Within TM, Ti3Ir2CoAl3 (P-62m) is found to have a cell volume (Z = 1) of 130.2 Å³. rock-salt YN (Fm-3m) was studied in optB88-vdW, where its cell volume (Z = 4) equals 117.3 Å³. Within r2SCAN meta-GGA, Rb5Ba3WSb3O16 (P1) is found to have a cell volume (Z = 1) of 550.2 Å³ and a volume per atom of 19.65 Å³. Within HSE06 hybrid DFT, ZrVCu2Si4 (P4mm) is found to have a cell volume of 111.5 Å³, a number of atoms in the cell of 8 and a volume per atom of 13.94 Å³. Within r2SCAN meta-GGA, Ca6SeTe2S3 (C2) is found to have a cell volume (Z = 2) of 643.7 Å³. Within PET-OMat-S (machine-learned potential), Bi4SiS4 (Cc) is found to have a cell volume (Z = 4) of 1102 Å³ and a volume per atom of 30.60 Å³. Within r2SCAN meta-GGA, Zn7GeRuMo15O56 (P1) is found to have a cell volume of 1419 Å³ and a number of formula units Z of 1. Within DFT-LDA, PbGeSi (Cm) is found to have a cell volume (24 atoms) of 641.2 Å³. Hg3Sb2S2Cl8 (C2/m) was studied in rVV10, where its cell volume equals 812.6 Å³, its number of atoms in the cell equals 30 and its volume per atom equals 27.09 Å³. CdTe2 (Pa-3) was studied in r2SCAN+rVV10, where its cell volume equals 369.1 Å³ and its number of atoms in the cell equals 12. Within r2SCAN meta-GGA, ScMoO4 (P-1) is found to have a cell volume (Z = 2) of 137.5 Å³. PbHgSe2 (P-6m2) was studied in r2SCAN+rVV10, where its cell volume equals 285.2 Å³, its number of atoms in the cell equals 8 and its volume per atom equals 35.65 Å³. Within r2SCAN meta-GGA, Na2Zn(CO3)2 (R-3) is found to have a cell volume (hexagonal axes, Z = 3) of 341.9 Å³. Within r2SCAN meta-GGA, K3AlO3 (C2/m) is found to have a cell volume of 480.5 Å³ and a number of formula units Z of 4. Within DFT (PBEsol), WMo2 (P-1) is found to have a cell volume (6 atoms) of 92.73 Å³. Ba2TlNbO6 (R-3) was studied in DFT (PBEsol), where its cell volume (hexagonal axes, Z = 3) equals 441.8 Å³ and its volume per atom equals 14.73 Å³. Within PBE+D3, CaBe2P2 (C2/m) is found to have a cell volume of 155.6 Å³ and a number of formula units Z of 2. MgYGaGe2 (P3m1) was studied in DFT (PBEsol), where its cell volume equals 106.3 Å³ and its number of atoms in the cell equals 5. Within HISS, chalcopyrite BeSnAs2 is found to have a cell volume (16 atoms) of 349.5 Å³. Within MACE-MPA-0 (machine-learned potential), PtCo5Pd2 (P3m1) is found to have a cell volume of 103.2 Å³ and a number of formula units Z of 1. 2H-AgInO2 was studied in r2SCAN meta-GGA, where its cell volume equals 118.0 Å³ and its number of formula units Z equals 2. Within PET-OMat-S (machine-learned potential), α-Ti (P63/mmc) is found to have a cell volume (2 atoms) of 34.66 Å³. Within r2SCAN meta-GGA, Lu(SeO3)Cl (Pnma) is found to have a cell volume (24 atoms) of 426.5 Å³. Within DFT (PBEsol), Ca2MgNAs (P4/mmm) is found to have a cell volume of 94.07 Å³ and a number of formula units Z of 1. AlVGe (P4/nmm) was studied in SevenNet-l3i5 (machine-learned potential), where its cell volume (Z = 2) equals 93.11 Å³. Sr3Ag3Au (C2/m) was studied in r2SCAN meta-GGA, where its cell volume (Z = 4) equals 811.7 Å³ and its volume per atom equals 28.99 Å³. Mg2Pd (Fd-3m) was studied in r2SCAN meta-GGA, where its cell volume equals 1740 Å³, its number of formula units Z equals 32 and its volume per atom equals 18.12 Å³. Li2Zr2N3 (R-3m) was studied in r2SCAN meta-GGA, where its cell volume (hexagonal axes, Z = 3) equals 223.9 Å³. MoRh2Pt (Amm2) was studied in r2SCAN meta-GGA, where its cell volume (Z = 4) equals 230.6 Å³ and its volume per atom equals 14.41 Å³. TlBi (F-43m) was studied in DFT (PBE), where its cell volume equals 341.8 Å³, its number of formula units Z equals 4 and its volume per atom equals 42.73 Å³. Zr2Zn2Al (Cmmm) was studied in r2SCAN meta-GGA, where its cell volume equals 178.1 Å³, its number of formula units Z equals 2 and its volume per atom equals 17.81 Å³. Within SevenNet-l3i5 (machine-learned potential), Cu3Au-type Pt3Sn is found to have a cell volume of 67.17 Å³ and a number of atoms in the cell of 4.